Computed values

When CuGa4IrY2 (Amm2, no. 38) is calculated with DFT-r2SCAN, the Ga 4s orbital occupancy per atom is 1.1, the EF-referenced center of mass of the occupied Ga 4s partial DOS is -6.74 eV, the Ga 4p orbital occupancy per atom is 2.3 and the EF-referenced center of mass of the occupied Ga 4p partial DOS is -3.05 eV.

When Mn3Ni (P6_3/mmc, no. 194) is calculated with DFT-r2SCAN, the plasma frequency ωp is 3.44 eV, the RMS Fermi velocity is 3.67 ×10⁵ m/s, the resistivity–mean free path product (ρλ) is 16.6 ×10⁻¹⁶ Ω m², the ħω_p,min is 2.96 eV, the ħω_p (max) is 4.24 eV and the ρλ product along the best axis is 11.3 ×10⁻¹⁶ Ω m².

We ran DFT-r2SCAN on Ir2La2Mn (Immm, no. 71) and found that its ρλ along the worst axis is 27.7 ×10⁻¹⁶ Ω m².

We ran DFT-r2SCAN on Ti(AsO4)F (C2/c) and found that its Pugh's ratio B/G is 1.33, its speed of longitudinal sound waves is 5.85 km/s, its shear sound velocity is 3.58 km/s, its mean sound velocity vm is 3.96 km/s, its ΘD is 503 K and its minimum phonon thermal conductivity is 1.3 W/(m·K).

When L12 Co3Nb (uniaxial strain ∥ [001]: -0.8%) is calculated with PET-MAD-S 1.6 (machine-learned potential), the volume per atom is 11.7 Å3/atom.

When the hydrogen interstitial in hexagonal chromium disilicide is calculated with r2SCAN with HSE06 band edges, the zero-phonon line energy E_ZPL for capture of a hole by the defect with charge 0 is 0.94 eV, the reorganisation energy λ for hole capture by a centre of charge 0 is 0.17 eV, the luminescence peak if a centre of charge 0 captures a hole radiatively is 0.77 eV and the PL band width W(300 K) for hole capture by the 0 state is 0.25 eV.

When a bilayer with MoSSe on top of ZrSe2 is calculated with r2SCAN+rVV10, the E_bind is 15.8 meV/Å², the interfacial distance is 3.45 Å and the interface dipole barrier is -0.0918 eV.

When Sn3SSeTe (Imm2) is calculated with DFT-PBEsol, the volume per atom is 27.0 Å3/atom.